{"compound": "AcScO2S", "space_group": "P4mm", "method": "r²SCAN+SOC", "valence spin splitting [meV]": 0.00, "conduction spin splitting [meV]": 1}
{"compound": "C6H6N2O2S", "space_group": "No. 14", "method": "r²SCAN+SOC", "valence spin splitting [meV]": 0.00, "valence spin splitting coefficient α [eV Å]": 0.00, "conduction spin splitting [meV]": 0.00, "conduction spin splitting coefficient α [eV Å]": 0.00}
{"compound": "antifluorite Na2O", "method": "r²SCAN+SOC", "valence spin splitting [meV]": 0.00, "valence spin splitting coefficient α [eV Å]": 0.00, "conduction spin splitting [meV]": 0.00, "conduction spin splitting coefficient α [eV Å]": 0.00}
{"compound": "C20H28MgNa2O26", "space_group": "No. 12", "method": "r²SCAN+SOC", "valence spin splitting [meV]": 0.00, "valence spin splitting coefficient α [eV Å]": 0.00, "conduction spin splitting [meV]": 0.00, "conduction spin splitting coefficient α [eV Å]": 0.00}
{"compound": "C2H5ClN4", "space_group": "No. 14", "method": "r²SCAN+SOC", "valence spin splitting [meV]": 0.00, "valence spin splitting coefficient α [eV Å]": 0.00, "conduction spin splitting [meV]": 0.00, "conduction spin splitting coefficient α [eV Å]": 0.00}
{"compound": "C14H21NO2S", "space_group": "No. 1", "method": "r²SCAN+SOC", "valence spin splitting [meV]": 0.00, "conduction spin splitting [meV]": 0.00}
{"compound": "Na2Cu2ThS4", "space_group": "No. 12", "method": "r²SCAN+SOC", "valence spin splitting [meV]": 0.00, "valence spin splitting coefficient α [eV Å]": 0.00, "conduction spin splitting [meV]": 0.00, "conduction spin splitting coefficient α [eV Å]": 0.00}
{"compound": "ZnHfO3", "space_group": "No. 167", "method": "r²SCAN+SOC", "valence spin splitting [meV]": 0.00, "valence spin splitting coefficient α [eV Å]": 0.00, "conduction spin splitting [meV]": 0.00, "conduction spin splitting coefficient α [eV Å]": 0.00}
{"compound": "C19H13BrOS", "space_group": "No. 2", "method": "r²SCAN+SOC", "valence spin splitting [meV]": 0.00, "valence spin splitting coefficient α [eV Å]": 0.00, "conduction spin splitting [meV]": 0.00, "conduction spin splitting coefficient α [eV Å]": 0.00}
{"compound": "Mg(HF)2(AsF6)2", "space_group": "No. 2", "method": "r²SCAN+SOC", "valence spin splitting [meV]": 0.00, "valence spin splitting coefficient α [eV Å]": 0.00, "conduction spin splitting [meV]": 0.00, "conduction spin splitting coefficient α [eV Å]": 0.00}
{"compound": "Ge3F8", "space_group": "P21/c", "method": "r²SCAN+SOC", "valence spin splitting [meV]": 0.00, "valence spin splitting coefficient α [eV Å]": 0.00, "conduction spin splitting [meV]": 0.00, "conduction spin splitting coefficient α [eV Å]": 0.00}
{"compound": "CuScW2O8", "space_group": "No. 15", "method": "r²SCAN+SOC", "valence spin splitting [meV]": 0.00, "valence spin splitting coefficient α [eV Å]": 0.00, "conduction spin splitting [meV]": 0.00, "conduction spin splitting coefficient α [eV Å]": 0.00}
{"compound": "Ba2As3O6Br", "space_group": "P21/m", "method": "r²SCAN+SOC", "valence spin splitting [meV]": 0.00, "valence spin splitting coefficient α [eV Å]": 0.00, "conduction spin splitting [meV]": 0.00, "conduction spin splitting coefficient α [eV Å]": 0.00}
{"compound": "Cs4HBrCl2", "space_group": "No. 10", "method": "r²SCAN+SOC", "valence spin splitting [meV]": 0.00, "valence spin splitting coefficient α [eV Å]": 0.00, "conduction spin splitting [meV]": 0.00, "conduction spin splitting coefficient α [eV Å]": 0.00}
{"compound": "TiGeTe6", "space_group": "C2/m", "method": "r²SCAN+SOC", "valence spin splitting [meV]": 0.00, "valence spin splitting coefficient α [eV Å]": 0.00, "conduction spin splitting [meV]": 0.00, "conduction spin splitting coefficient α [eV Å]": 0.00}
{"compound": "BaTe3O8", "space_group": "No. 15", "method": "r²SCAN+SOC", "valence spin splitting [meV]": 0.00, "valence spin splitting coefficient α [eV Å]": 0.00, "conduction spin splitting [meV]": 0.00, "conduction spin splitting coefficient α [eV Å]": 0.00}
{"compound": "Se", "space_group": "C2221", "method": "r²SCAN+SOC", "valence spin splitting [meV]": 42, "valence spin splitting coefficient α [eV Å]": 0.43, "conduction spin splitting [meV]": 68}
{"compound": "NaBiSi2O6", "space_group": "C2/c", "method": "r²SCAN+SOC", "valence spin splitting [meV]": 0.00, "valence spin splitting coefficient α [eV Å]": 0.00, "conduction spin splitting [meV]": 0.00, "conduction spin splitting coefficient α [eV Å]": 0.00}
{"compound": "Ca8P5Br", "space_group": "No. 82", "method": "r²SCAN+SOC", "valence spin splitting [meV]": 0.00, "conduction spin splitting [meV]": 1}
{"compound": "BaSeS3", "space_group": "No. 11", "method": "r²SCAN+SOC", "valence spin splitting [meV]": 0.00, "valence spin splitting coefficient α [eV Å]": 0.00, "conduction spin splitting [meV]": 0.00, "conduction spin splitting coefficient α [eV Å]": 0.00}
{"compound": "SrCdGeSe4", "space_group": "Ama2", "method": "r²SCAN+SOC", "valence spin splitting [meV]": 0.00, "valence spin splitting coefficient α [eV Å]": 0.10, "conduction spin splitting [meV]": 0.00}
{"compound": "C16H16O5S", "space_group": "No. 2", "method": "r²SCAN+SOC", "valence spin splitting [meV]": 0.00, "valence spin splitting coefficient α [eV Å]": 0.00, "conduction spin splitting [meV]": 0.00, "conduction spin splitting coefficient α [eV Å]": 0.00}
{"compound": "PN2H", "space_group": "P2/c", "method": "r²SCAN+SOC", "valence spin splitting [meV]": 0.00, "valence spin splitting coefficient α [eV Å]": 0.00, "conduction spin splitting [meV]": 0.00, "conduction spin splitting coefficient α [eV Å]": 0.00}
{"compound": "C12H18N2O4", "space_group": "P21", "method": "r²SCAN+SOC", "valence spin splitting [meV]": 0.00, "conduction spin splitting [meV]": 0.00}